| compound | symmetry | case | functional | a-axis lattice thermal conductivity of a single 100 nm grain [W m-1 K-1] | b-axis κph within one 100 nm crystallite [W m-1 K-1] | lattice contribution to the thermal conductivity along c within one grain of size 100 nm [W m-1 K-1] |
|---|---|---|---|---|---|---|
| orthorhombic Sr2BiAlS5 | Cmc2_1 | temperature: 300 K | r2SCAN | 2.2 | 0.64 | 0.72 |